Compound, Space group, Method, Result
Be2(BO3)(OH)·H2O, P1, r²SCAN+rVV10, intralayer electron effective mass 0.57 mₑ; electron DOS mass mde 0.54 mₑ; 300 K effective density of conduction-band states NC 1e+19 cm⁻³; E_CB2 − E_CB1 2.57 eV; mh 5.1 mₑ; in-plane hole mass 4.9 mₑ
C10H8CoN6O4S2, P-1, r²SCAN+rVV10, intralayer electron effective mass 2.0 mₑ; electron DOS mass mde 2.1 mₑ; 300 K effective density of conduction-band states NC 7.9e+19 cm⁻³; splitting between the lowest CB and the next like-spin CB 0.04 eV; mh 2.2 mₑ; in-plane hole mass 7.2 mₑ
Br12CuMn5, C2/m, r²SCAN+U+rVV10, intralayer electron effective mass 30 mₑ; electron DOS mass mde 11 mₑ; 300 K effective density of conduction-band states NC 8.5e+20 cm⁻³; splitting between the lowest CB and the next like-spin CB 3.09 eV; mh 5.9 mₑ; in-plane hole mass 4.6 mₑ
SrHPO3·H2O, P21/c, r²SCAN+rVV10, intralayer electron effective mass 1.4 mₑ; electron DOS mass mde 1.8 mₑ; 300 K effective density of conduction-band states NC 6.3e+19 cm⁻³; E_CB2 − E_CB1 0.44 eV; mh 8.8 mₑ; in-plane hole mass 6.5 mₑ
KMgPO4·6H2O, Pmn21, r²SCAN+rVV10, intralayer electron effective mass 0.52 mₑ; electron DOS mass mde 0.52 mₑ; 300 K effective density of conduction-band states NC 9.3e+18 cm⁻³; E_CB2 − E_CB1 1.16 eV; mh 19 mₑ; in-plane hole mass 46 mₑ